With DFT-r2SCAN, we obtain for ZrNb<sub>4</sub>Mn<sub>5</sub> in P4/mmm a unit cell volume of 154.3 Å³ and a number of formula units Z of 1.

With DFT-r2SCAN, we obtain for B<sub>3</sub>N<sub>2</sub>P in I-4m2 a volume of the conventional unit cell (Z = 2) of 92.02 Å³.

Calculations on WCS in C2/m with DFT-r2SCAN yield a unit-cell volume of 142.6 Å³ and a number of formula units Z of 4.

With DFT-r2SCAN, we obtain for TiSiP in P4/nmm a volume of the unit cell (Z = 2) of 88.38 Å³.

Calculations on C3Si7 in I-4m2 with DFT-PBEsol yield a cell volume V of 290.0 Å³ and a number of formula units Z of 2.

With DFT-r2SCAN, we obtain for full-Heusler Fe<sub>2</sub>TaGa a conventional cell volume (Z = 4) of 213.0 Å³.

Calculations on Ca<sub>2</sub>CuF<sub>6</sub> in P4<sub>2</sub>/mnm with DFT-r2SCAN yield a unit cell volume (Z = 2) of 254.3 Å³.

With DFT-HSE06, we obtain for In6NPSb4 in Pmm2 a unit cell volume (12 atoms) of 351.8 Å³.